First-principles data

MnTaS4 (C2/m); r2SCAN+rVV10; principal component of the electric field gradient at the manganese site: 2.58 ×10²¹ V/m²; EFG asymmetry parameter η at the Mn site: 0.10; Mn NQCC (absolute value): 20.6 MHz; highest Mn NQR frequency: 6.17 MHz; principal component of the electric field gradient at the tantalum site: 14.6 ×10²¹ V/m²; EFG asymmetry parameter η at the Ta site: 0.82
Na2Ru(OH)6 (P-3); r2SCAN+rVV10; principal component of the electric field gradient at the hydrogen site: 3.78 ×10²¹ V/m²; EFG asymmetry parameter η at the H site: 0.04; H NQCC (absolute value): 0.261 MHz; highest H NQR frequency: 0.198 MHz
BaCrTeO6 (C2); r²SCAN; principal component of the electric field gradient at the barium site: -11.2 ×10²¹ V/m²; EFG asymmetry parameter η at the Ba site: 0.21; Ba NQCC (absolute value): 64.1 MHz; highest Ba NQR frequency: 32.3 MHz; principal component of the electric field gradient at the chromium site: -7.78 ×10²¹ V/m²; EFG asymmetry parameter η at the Cr site: 0.05
LiBaB9O15 (R3c); r²SCAN; principal component of the electric field gradient at the lithium site: 0.30 ×10²¹ V/m²; EFG asymmetry parameter η at the Li site: 0.00; Li NQCC (absolute value): 0.289 MHz; highest Li NQR frequency: 0.144 MHz; principal component of the electric field gradient at the barium site: 9.12 ×10²¹ V/m²; EFG asymmetry parameter η at the Ba site: 0.00
Sr2CoAuN (P4/mmm); r²SCAN; principal component of the electric field gradient at the nitrogen site: -2.51 ×10²¹ V/m²; EFG asymmetry parameter η at the N site: 0.00; N NQCC (absolute value): 1.24 MHz; highest N NQR frequency: 0.932 MHz
RbAgThCl6 (P-31c); r2SCAN+rVV10; principal component of the electric field gradient at the rubidium site: -1.81 ×10²¹ V/m²; EFG asymmetry parameter η at the Rb site: 0.00; Rb NQCC (absolute value): 5.83 MHz; highest Rb NQR frequency: 2.92 MHz; principal component of the electric field gradient at the silver site: 0.007 ×10²¹ V/m²; EFG asymmetry parameter η at the Ag site: 0.00
V2NiPt5 (Pbam); r²SCAN; principal component of the electric field gradient at the vanadium site: -1.03 ×10²¹ V/m²; EFG asymmetry parameter η at the V site: 0.21; V NQCC (absolute value): 1.30 MHz; highest V NQR frequency: 0.277 MHz; principal component of the electric field gradient at the nickel site: -1.35 ×10²¹ V/m²; EFG asymmetry parameter η at the Ni site: 0.54
MgPt7Sn2P2 (I4/mmm); r²SCAN; principal component of the electric field gradient at the magnesium site: 0.11 ×10²¹ V/m²; EFG asymmetry parameter η at the Mg site: 0.00; Mg NQCC (absolute value): 0.523 MHz; highest Mg NQR frequency: 0.157 MHz; principal component of the electric field gradient at the tin site: -1.40 ×10²¹ V/m²; EFG asymmetry parameter η at the Sn site: 0.00
Y2Pt3Zn (Fmmm); r²SCAN; principal component of the electric field gradient at the zinc site: 11.3 ×10²¹ V/m²; EFG asymmetry parameter η at the Zn site: 0.30; Zn NQCC (absolute value): 33.3 MHz; highest Zn NQR frequency: 9.82 MHz
V(CO3)2 (P21/c); r2SCAN+U; principal component of the electric field gradient at the vanadium site: 6.69 ×10²¹ V/m²; EFG asymmetry parameter η at the V site: 0.32; V NQCC (absolute value): 8.41 MHz; highest V NQR frequency: 1.78 MHz; principal component of the electric field gradient at the carbon site: 2.62 ×10²¹ V/m²; EFG asymmetry parameter η at the C site: 0.34
Hf4Ni2S (C2/m); r²SCAN; principal component of the electric field gradient at the nickel site: 6.80 ×10²¹ V/m²; EFG asymmetry parameter η at the Ni site: 0.85; Ni NQCC (absolute value): 26.6 MHz; highest Ni NQR frequency: 14.8 MHz; principal component of the electric field gradient at the sulfur site: -1.37 ×10²¹ V/m²; EFG asymmetry parameter η at the S site: 0.77
Ba2MgIn3 (Cm); r²SCAN; principal component of the electric field gradient at the magnesium site: 0.57 ×10²¹ V/m²; EFG asymmetry parameter η at the Mg site: 0.01; Mg NQCC (absolute value): 2.73 MHz; highest Mg NQR frequency: 0.819 MHz
TaPdPtCu (I-4m2); r²SCAN; principal component of the electric field gradient at the palladium site: -1.92 ×10²¹ V/m²; EFG asymmetry parameter η at the Pd site: 0.00; Pd NQCC (absolute value): 30.6 MHz; highest Pd NQR frequency: 9.17 MHz; principal component of the electric field gradient at the copper site: -0.62 ×10²¹ V/m²
Cs4OsO4 (I4/m); r²SCAN; principal component of the electric field gradient at the cesium site: 11.1 ×10²¹ V/m²; EFG asymmetry parameter η at the Cs site: 0.31; Cs NQCC (absolute value): 0.917 MHz; highest Cs NQR frequency: 0.195 MHz; EFG asymmetry parameter η at the O site: 0.97
RbSrPu2I8 (P2/m); r2SCAN+U; principal component of the electric field gradient at the rubidium site: 1.11 ×10²¹ V/m²; EFG asymmetry parameter η at the Rb site: 0.03; Rb NQCC (absolute value): 3.58 MHz; highest Rb NQR frequency: 1.79 MHz; principal component of the electric field gradient at the strontium site: 3.66 ×10²¹ V/m²; EFG asymmetry parameter η at the Sr site: 0.71
Cs2LaInCl6 (P21/c); r2SCAN+rVV10; principal component of the electric field gradient at the cesium site: 2.17 ×10²¹ V/m²; EFG asymmetry parameter η at the Cs site: 0.95; Cs NQCC (absolute value): 0.180 MHz; highest Cs NQR frequency: 0.035 MHz; principal component of the electric field gradient at the lanthanum site: 2.10 ×10²¹ V/m²; EFG asymmetry parameter η at the La site: 0.41